Compound, Symmetry, System, Functional, Remark, Seebeck coefficient at 300 K and a carrier concentration of 1e+18 cm⁻³ [μV/K], Seebeck coefficient at 300 K and a carrier concentration of 1e+19 cm⁻³ [μV/K], Seebeck coefficient at 300 K and a carrier concentration of 1e+20 cm⁻³ [μV/K], Seebeck coefficient at 300 K and a carrier concentration of 1e+21 cm⁻³ [μV/K]
AsPSnZn, R3m, holes, r²SCAN with spin–orbit coupling, "The undoped crystal's own electrons and holes change the coefficient by 10 μV/K or more up to 10¹⁹ per cm³ at 600 K and up to 10¹⁹ at 900 K, and the second set's often at heavier doping and lower temperature too. Those values, of which some even have their sign reversed, hang on the gap, and on giving electrons and holes the same relaxation time. r2SCAN usually makes a gap too narrow. HSE06 gives these bands a gap of 0.57 eV", 445, 268, 116, 29
orthorhombic ZnGeN2, Pna21, holes, HSE06 with spin–orbit coupling, -, 562, 367, 197, 83
MgNaSb, P4/nmm, holes, r²SCAN with spin–orbit coupling, -, 436, 257, 148, 58
Ba2F6Zn, I4/mmm, electron transport, r²SCAN with spin–orbit coupling, -, -426, -234, -81, -19